compound, space group, method, result
Mo2W5, R-3m, HSE06, unit cell volume (hexagonal axes) 329.6 Å³; number of atoms in the cell 21; volume per atom 15.70 Å³
Hg2Mo2NiIr3, I4mm, SG4, unit cell volume (16 atoms) 244.7 Å³
SnC7, "Pmm2, orthorhombic", PBE, unit cell volume 63.19 Å³; number of atoms in the cell 8; volume per atom 7.899 Å³
Ti3SiO8, "Immm, orthorhombic", MACE-MPA-0+D3(BJ) (machine-learned potential), unit cell volume 234.2 Å³; number of atoms in the cell 24
FePTe, "P21/c, monoclinic", MACE-MPA-0 (machine-learned potential), unit cell volume (Z = 4) 193.6 Å³
dhcp copper, -, MS-B86bl, unit cell volume 45.80 Å³; number of atoms in the cell 4; volume per atom 11.45 Å³
NaFeO6Cl, "P312, trigonal", PBEsol, unit cell volume (9 atoms) 98.81 Å³
ordered BaZr0.5Ti0.5O3, "Fm-3m, cubic", rigid-ion Morse (force field), unit cell volume (40 atoms) 548.4 Å³
Li4WO5, "P-1, triclinic", r2SCAN+U, unit cell volume (Z = 2) 177.2 Å³
Li3MgMo2Pd18, "I4mm, tetragonal", SevenNet-0 (machine-learned potential), unit cell volume 727.3 Å³; number of formula units Z 2; volume per atom 15.15 Å³
Zr2Rh5Ir, "Pbam, orthorhombic", r²SCAN, unit cell volume (Z = 2) 243.5 Å³
YCuZn5, P4/mmm, HSE06, unit cell volume 125.3 Å³; number of atoms in the cell 7